{"compound": "glassy ZTO (Zn:Sn = 65:35)", "method": "r2SCAN+rVV10", "remark": "a learned potential made the glass; this method failed its lab check; its conductivities tend to be low", "Allen-Feldman thermal conductivity at 300 K [W/(m K)]": 0.816, "thermal diffusivity at 300 K [mm²/s]": 0.308}
{"compound": "glassy Si0.639N0.361:H (17 at.% H, 2.178 g/cc)", "method": "r2SCAN+rVV10", "remark": "a learned potential made the glass; this method failed its lab check; its conductivities tend to be low", "Allen-Feldman thermal conductivity at 300 K [W/(m K)]": 0.701, "thermal diffusivity at 300 K [mm²/s]": 0.415}
{"compound": "glassy Zr-La-Si-Hf-O (cation ratio Zr:La:Si:Hf = 36:26:26:12)", "method": "r2SCAN+rVV10", "remark": "a learned potential made the glass; this method failed its lab check; its conductivities tend to be low", "Allen-Feldman thermal conductivity at 300 K [W/(m K)]": 0.763, "thermal diffusivity at 300 K [mm²/s]": 0.339}
{"compound": "glassy germanium-selenium-sulfur (40 at.% Ge, 26 at.% Se and 34 at.% S)", "method": "r2SCAN+rVV10", "remark": "a learned potential made the glass; this method failed its lab check; its conductivities tend to be low", "Allen-Feldman thermal conductivity at 300 K [W/(m K)]": 0.193, "thermal diffusivity at 300 K [mm²/s]": 0.137}
{"compound": "glassy Nb-Ti-Ta-O (cation ratio Nb:Ti:Ta = 35:35:30)", "method": "r2SCAN+rVV10", "remark": "a learned potential made the glass; this method failed its lab check; its conductivities tend to be low", "Allen-Feldman thermal conductivity at 300 K [W/(m K)]": 0.829, "thermal diffusivity at 300 K [mm²/s]": 0.363}
{"compound": "glassy germanium-arsenic-tellurium-selenium (18 at.% Ge, 39 at.% As, 28 at.% Te and 15 at.% Se)", "method": "r2SCAN+rVV10", "remark": "a learned potential made the glass; this method failed its lab check; its conductivities tend to be low", "Allen-Feldman thermal conductivity at 300 K [W/(m K)]": 0.140, "thermal diffusivity at 300 K [mm²/s]": 0.106}
{"compound": "glassy SiB3C16 (2.995 g/cc)", "method": "r2SCAN+rVV10", "remark": "a learned potential made the glass; this method failed its lab check; its conductivities tend to be low", "Allen-Feldman thermal conductivity at 300 K [W/(m K)]": 1.87, "thermal diffusivity at 300 K [mm²/s]": 0.848}